Computed values

OFR2 gives cubic tungsten diarsenide (Pa-3) a unit cell volume (Z = 4) of 233.6 Å³ and a volume per atom of 19.47 Å³.

r²SCAN gives NbW2VC4 (Cmm2) a unit cell volume (Z = 2) of 167.0 Å³.

HSE06+D3 gives H2As2ZrO6 (P-3m1) a unit cell volume (11 atoms) of 153.5 Å³.

PET-OMAD-S (machine-learned potential) gives orthorhombic Ta2NbIr (Ama2) a unit cell volume (16 atoms) of 267.6 Å³.

GGA-PBEsol gives monoclinic BaAgBiTe3 (P21/m) a unit-cell volume (12 atoms) of 399.3 Å³ and a volume per atom of 33.27 Å³.

r²SCAN gives InGaNAs (P3m1) a unit cell volume of 76.42 Å³, a number of atoms in the cell of 4 and a volume per atom of 19.11 Å³.

r²SCAN gives wurtzite GaAs (P63mc) a cell volume V (4 atoms) of 90.98 Å³.

r²SCAN gives AgCuHgSnS4 (I-4) a unit-cell volume (Z = 2) of 366.8 Å³.

GGA-PBEsol predicts that Ba2Re2O9 (P212121) has a unit-cell volume of 745.7 Å³ and a number of atoms in the cell of 52.

GGA-PBEsol gives orthorhombic Li8SnPbO8 (Amm2) a cell volume (Z = 2) of 385.4 Å³.

r²SCAN predicts that LaPt4Ag (F-43m) has a conventional cell volume of 445.4 Å³ and a number of atoms in the cell of 24.

MACE-MPA-0 (machine-learned potential) gives cubic Ni3PtN (Pm-3m) a unit cell volume of 54.51 Å³ and a number of formula units Z of 1.

PET-OMAD-S (machine-learned potential) gives PtPdSi4 (P4/mmm) a volume of the unit cell of 95.24 Å³ and a number of formula units Z of 1.

LDA predicts that rhombohedral Pb2MgSnS4 (R-3m) has a volume of the unit cell (hexagonal axes, Z = 3) of 538.8 Å³.

PET-OMat-S (machine-learned potential) predicts that ferroelectric lithium tantalate has a volume of the conventional unit cell (hexagonal axes) of 324.7 Å³, a number of atoms in the cell of 30 and a volume per atom of 10.82 Å³.

GGA-PBEsol predicts that GaAl5As6 (Pm) has a unit cell volume of 274.7 Å³ and a number of atoms in the cell of 12.

r²SCAN predicts that trigonal Mg2ZnP2 (P3m1) has a unit cell volume (Z = 1) of 91.46 Å³.

GGA-PBE gives orthorhombic GeSi8C (Imm2) a volume of the conventional unit cell (Z = 2) of 368.1 Å³.

MACE-MPA-0+D3(BJ) (machine-learned potential) predicts that YBiAl2O6 (I-42m) has a unit cell volume (Z = 2) of 211.0 Å³.

LAK gives cubic WIrGe (F-43m) a volume of the unit cell of 210.0 Å³ and a number of atoms in the cell of 12.

r2SCAN+rVV10 gives tetragonal LiMg4S4Cl (I4/mmm) a unit-cell volume (Z = 2) of 345.2 Å³.

HSE predicts that tetragonal Nb2Pt (I4/mcm) has a cell volume V of 210.1 Å³ and a number of formula units Z of 4.

HSE gives tetragonal Cs2KZrOF5 (I4mm) a cell volume V of 411.3 Å³ and a number of formula units Z of 2.

r²SCAN gives MgBeTe2 (I-42d) a unit cell volume of 444.2 Å³, a number of atoms in the cell of 16 and a volume per atom of 27.76 Å³.